Q: What does r2SCAN give for CaLu2O4 (Cmcm)?
A: The unit-cell volume is 373.0 Å³ and the number of formula units Z is 4.

Task: estimate the PBE result for Pb3CdZnSe5 (Cm).
Answer: conventional cell volume 547.2 Å³ and number of atoms in the cell 20

Q: What does rVV10 give for VSn3S7Se (P3m1, #156)?
A: The unit-cell volume (Z = 1) is 272.3 Å³.

Task: estimate the PBE result for CoFe3 (C2/m, #12).
Answer: unit cell volume 85.01 Å³ and number of atoms in the cell 8

Task: estimate the r2SCAN result for NaBO2 (R-3m).
Answer: cell volume V (hexagonal axes, Z = 3) 159.2 Å³

Task: estimate the r2SCAN+U result for LiMnGe2O6 (C2/c).
Answer: cell volume V (40 atoms) 429.2 Å³

Task: estimate the PBEsol result for RbAgF2 (R-3m, #166).
Answer: volume of the unit cell (hexagonal axes) 298.6 Å³ and number of formula units Z 3

Q: What does r2SCAN+U give for MgV2(PO4)2 (C2/c, #15)?
A: The volume of the conventional unit cell (104 atoms) is 1175 Å³.

Task: estimate the LDA result for MnFe2Pt9 (P4/mmm, #123).
Answer: unit cell volume 169.3 Å³ and number of atoms in the cell 12

Task: estimate the PBEsol result for zinc-blende gallium arsenide (F-43m, #216).
Answer: conventional cell volume 181.3 Å³ and number of atoms in the cell 8

Task: estimate the rev-vdW-DF2 result for NbMoS2Se2 (Pm, #6).
Answer: cell volume 241.1 Å³, number of atoms in the cell 12 and volume per atom 20.09 Å³

Task: estimate the rev-vdW-DF2 result for C6H3F3 (C2/c, #15).
Answer: unit cell volume (48 atoms) 520.7 Å³